Simulation summary

Formula	Symmetry	Case	Method	Remark	Result	measured
ZnMg5O6	C2/m, monoclinic	Li substituting for Mg, on the 4g position, fractional coordinates 0, 0.33, 0	r2SCAN with HSE06 band edges	further charges may be stable	emission width at 300 K (electron capture at charge 0) 0.66 eV	-
TlNaRb2Br6	P2_1/c, monoclinic	-	r2SCAN+rVV10	-	mean Bader charge (Rb) 0.86 e; mean Bader charge (Na) 0.87 e; mean Bader charge (Tl) 1.18 e; mean Bader charge (Br) -0.63 e	-
UTl2Cl6	C2/m, monoclinic	-	r2SCAN+U	-	site moments (U) 1.88 μB	-
Hg3CdSe4	R3m, rhombohedral	under 0.5 GPa pressure	GAM	-	lowest optical phonon at the zone centre (negative if imaginary) 19.28 cm⁻¹	-
SnPdCuS4	Imma, orthorhombic	-	HSE	-	calculated band gap 0.00 eV	-
ditantalum silicide	I4/mcm, tetragonal	Cu substituting for Si, site fraction 1/8	GGA-PBEsol	-	substitution energy 1.31 eV	-
Zn8Pd3	C2/m, monoclinic	-	r²SCAN	-	elastic constant (C44) 84.4 GPa; elastic constant (C55) 45.6 GPa; elastic constant (C66) 59.2 GPa; elastic constant (C15) -13.3 GPa; elastic constant (C25) -23.9 GPa; elastic constant (C35) 27.6 GPa	-
La4Te3S4	C2/m	-	r2SCAN with spin–orbit coupling	-	undoped conductivity over relaxation time (900 K) 0.00015 ×10¹⁸ per Ω m s	-
CrGaZnO4	Imma, orthorhombic	600 K	r2SCAN+U	-	lattice thermal conductivity 12 W/(m K); isotopically pure lattice thermal conductivity 12 W/(m K); lattice thermal conductivity in 100 nm grains 6.7 W/(m K); lattice thermal diffusivity 3.3 mm²/s; isochoric heat capacity 3.69 MJ/(m³ K); heat capacity weighted anharmonic linewidth percent of frequency 2.3	-
YTeO6N	Cmce, orthorhombic	hole transport	r2SCAN with spin–orbit coupling	-	Seebeck coefficient at 900 K (doping 1e+18 per cm³) 780 μV/K; Seebeck coefficient at 900 K (doping 1e+19 per cm³) 582 μV/K; Seebeck coefficient at 900 K (doping 1e+20 per cm³) 384 μV/K; Seebeck coefficient at 900 K (doping 1e+21 per cm³) 190 μV/K	-
Mg2SeS	P3m1, trigonal	H in an interstitial position	DD-RSH-CAM	-	transition level above valence band (+1/-1) 3.06 eV; transition level below conduction band (+1/-1) 1.77 eV	-
fluorite-type silicon(IV) oxide	-	-	PBEsol+D3(BJ)	-	mean electronic relative permittivity 4.367; long-wavelength refractive index (mean over directions) 2.090; birefringence (extraordinary less ordinary index) 0.000	SiO2 (phase not stated): electronic permittivity = 2.3 (from n squared); SiO2 (quartz (amethyst), P3121): size of the birefringence = 0.009 (single crystal); SiO2 (quartz): refractive index = 1.544 (white light)
CuSrAtO6	P312, trigonal	-	r2SCAN+U	-	mean Bader charge (Sr) 1.72 e; mean Bader charge (Cu) 1.46 e; mean Bader charge (At) 3.30 e; mean Bader charge (O) -1.08 e	-
Cr3FeMn2O8	R-3m, rhombohedral	temperature: 300	HSE	-	share of the heat-carrying phonons' scattering that is by four-phonon collisions at 300 K by the Boltzmann equation in HSE06 4.5 %; free path beyond which half of the heat is carried at 300 K by the Boltzmann equation in HSE06 156.6 nm	-
Hf2RbCl6	P-31m, trigonal	-	LDA	-	formation energy -1.81 eV per atom	-
GaZnEr	P6_3mc, hexagonal	-	r²SCAN	-	plasma energy 2.6 eV; root mean square Fermi speed 0.68 ×10⁶ m/s; states of both spins at Fermi level 0.11 per eV per atom; electron phonon coupling lambda 0.10; transport electron phonon coupling 0.10; phonon energy below which half of the transport coupling lies 16 meV	-
PtCuO2	Pmna, orthorhombic	temperature: 300	Boltzmann equation in r2SCAN+rVV10	without scattering by spins	mean lattice thermal conductivity in r2SCAN with dispersion forces at 300 K 51.2 W/(m K); lattice thermal conductivity in its worst direction at 300 K by the Boltzmann equation in r2SCAN 42.22 W/(m K); ratio of the best direction's lattice thermal conductivity to the worst's at 300 K by the Boltzmann equation in r2SCAN 1.36	-
AlCo2	P4/mmm, tetragonal	-	r²SCAN	-	volume 11.4 Å³ per atom	-
C13H10NO2P	C2, monoclinic	-	r2SCAN+rVV10	-	nearest neighbours (H–N) 1.03 Å; nearest neighbours (C–H) 1.08 Å; nearest neighbours (C–O) 1.22 Å; nearest neighbours (C–C) 1.38 Å; nearest neighbours (P–O) 1.49 Å	-
Pd5Si	C2/m	-	r²SCAN	-	states at the Fermi level 0.47 per eV per atom	-
SnAu2Er2	P4_2/mnm, tetragonal	-	r²SCAN	-	mean Bader charge (Er) 1.68 e; mean Bader charge (Au) -1.47 e; mean Bader charge (Sn) -0.43 e	-
(11-20)-oriented Cd2Mg2S3Te surface	P3m1, trigonal	8.4-Å-thick slab	sX-LDA	-	calculated smallest direct gap 2.182 eV	-
Ir4LaBaGe4	P4/mmm, tetragonal	-	r²SCAN	metallic, and in good metals electrons carry most of the heat	bulk over shear modulus 1.45; longitudinal sound speed 4.03 km/s; transverse sound speed 2.42 km/s; mean sound speed 2.68 km/s; Debye temperature 294 K; minimum lattice thermal conductivity 0.67 W/(m K)	-
indium triiodide	-	isolated sheet	GLLB-SC	-	hole mass (harmonic mean over directions) 0.665 m_e	-